Calculations on HoIrGe [Pnma] with r²SCAN yield a R(450 nm) of 41 %, a R(550 nm) of 42 %, a R(633 nm) of 42 % and a R(650 nm) of 43 %. Calculations on Y2NiIn2Sn4 [#65] with r²SCAN yield a R(450 nm) of 55 %, a R(550 nm) of 53 %, a R(633 nm) of 56 % and a R(650 nm) of 57 %. With r²SCAN, we obtain for SrRuO3 [#194] a R(450 nm) of 14 %, a R(550 nm) of 15 %, a R(633 nm) of 22 % and a R(650 nm) of 23 %. With r²SCAN, we obtain for La2Rh4GeSi3 [P-4m2] a R(450 nm) of 44 %, a R(550 nm) of 42 %, a R(633 nm) of 53 % and a R(650 nm) of 54 %. With r²SCAN+rVV10, we obtain for Ba2Sn2Bi [#65] a R(450 nm) of 47 %, a R(550 nm) of 44 %, a R(633 nm) of 45 % and a R(650 nm) of 45 %. With r²SCAN, we obtain for YPt2Zn9 [#141] a R(450 nm) of 57 %, a R(550 nm) of 60 %, a R(633 nm) of 64 % and a R(650 nm) of 64 %. With r²SCAN, we obtain for Sc2Co3Ru [P63/mmc] a R(450 nm) of 55 %, a R(550 nm) of 58 %, a R(633 nm) of 60 % and a R(650 nm) of 60 %. Calculations on ScRhSb2 [#164] with r²SCAN yield a R(450 nm) of 43 %, a R(550 nm) of 53 %, a R(633 nm) of 51 % and a R(650 nm) of 51 %. Calculations on Ca2TaIr3 [#194] with r²SCAN yield a R(450 nm) of 46 %, a R(550 nm) of 55 %, a R(633 nm) of 56 % and a R(650 nm) of 55 %. Calculations on Ti3Ru2Zn [#123] with r²SCAN yield a R(450 nm) of 53 %, a R(550 nm) of 55 %, a R(633 nm) of 58 % and a R(650 nm) of 58 %. Calculations on Sr2Rh5Ga4 [#69] with r²SCAN yield a R(450 nm) of 47 %, a R(550 nm) of 51 %, a R(633 nm) of 54 % and a R(650 nm) of 55 %. With r²SCAN+rVV10, we obtain for NaAg2Br4 [#74] a R(450 nm) of 8 %, a R(550 nm) of 6 %, a R(633 nm) of 3 % and a R(650 nm) of 3 %. Calculations on LaInSnGe [Pmmm] with r²SCAN yield a R(450 nm) of 64 %, a R(550 nm) of 67 %, a R(633 nm) of 71 % and a R(650 nm) of 72 %. With r²SCAN, we obtain for Hf5Ru4Al [#123] a R(450 nm) of 49 %, a R(550 nm) of 52 %, a R(633 nm) of 52 % and a R(650 nm) of 53 %. Calculations on Ba2CaBiO5 [Cmc21] with r²SCAN yield a R(450 nm) of 13 %, a R(550 nm) of 12 %, a R(633 nm) of 10 % and a R(650 nm) of 10 %. Calculations on ordered BaGa1.5Al2.5 [#115] with r²SCAN yield a R(450 nm) of 65 %, a R(550 nm) of 61 %, a R(633 nm) of 59 % and a R(650 nm) of 58 %. With r²SCAN, we obtain for Mg2Pt2Al3 [#12] a R(450 nm) of 53 %, a R(550 nm) of 56 %, a R(633 nm) of 59 % and a R(650 nm) of 59 %. With r²SCAN, we obtain for TaCoZn [#63] a R(450 nm) of 53 %, a R(550 nm) of 56 %, a R(633 nm) of 57 % and a R(650 nm) of 56 %. Calculations on Ti2Pd8Au [#12] with r²SCAN yield a R(450 nm) of 64 %, a R(550 nm) of 62 %, a R(633 nm) of 61 % and a R(650 nm) of 61 %. Calculations on Hf4AuSb [C2/m] with r²SCAN yield a R(450 nm) of 49 %, a R(550 nm) of 51 %, a R(633 nm) of 51 % and a R(650 nm) of 52 %. Calculations on LaRh2In5 [Immm] with r²SCAN yield a R(450 nm) of 49 %, a R(550 nm) of 49 %, a R(633 nm) of 55 % and a R(650 nm) of 56 %. Calculations on NiZn2Al [Pmmn] with r²SCAN yield a R(450 nm) of 61 %, a R(550 nm) of 57 %, a R(633 nm) of 52 % and a R(650 nm) of 50 %. Calculations on RhAg2Au8 [#12] with r²SCAN yield a R(450 nm) of 55 %, a R(550 nm) of 65 %, a R(633 nm) of 72 % and a R(650 nm) of 73 %. With r²SCAN, we obtain for Ba2Pt4AuIn3 [#115] a R(450 nm) of 48 %, a R(550 nm) of 49 %, a R(633 nm) of 56 % and a R(650 nm) of 57 %. With r²SCAN, we obtain for Ta2Cr3Co [R-3m] a R(450 nm) of 61 %, a R(550 nm) of 63 %, a R(633 nm) of 63 % and a R(650 nm) of 63 %. Calculations on Y3Co2Ni [#123] with r²SCAN yield a R(450 nm) of 46 %, a R(550 nm) of 47 %, a R(633 nm) of 49 % and a R(650 nm) of 48 %. With r²SCAN+rVV10, we obtain for LaYTe6 [Amm2] a R(450 nm) of 31 %, a R(550 nm) of 45 %, a R(633 nm) of 63 % and a R(650 nm) of 64 %. With r²SCAN, we obtain for Sc2Mg2Ni3 [#166] a R(450 nm) of 43 %, a R(550 nm) of 52 %, a R(633 nm) of 58 % and a R(650 nm) of 60 %. Calculations on Y2CuGa3 [#156] with r²SCAN yield a R(450 nm) of 50 %, a R(550 nm) of 59 %, a R(633 nm) of 58 % and a R(650 nm) of 56 %. With r²SCAN, we obtain for YScAu6 [#25] a R(450 nm) of 43 %, a R(550 nm) of 53 %, a R(633 nm) of 60 % and a R(650 nm) of 61 %. Calculations on La2CuAg3Sn4 [#115] with r²SCAN yield a R(450 nm) of 53 %, a R(550 nm) of 52 %, a R(633 nm) of 54 % and a R(650 nm) of 54 %. Calculations on ZrBeGe [#194] with r²SCAN yield a R(450 nm) of 47 %, a R(550 nm) of 51 %, a R(633 nm) of 52 % and a R(650 nm) of 52 %.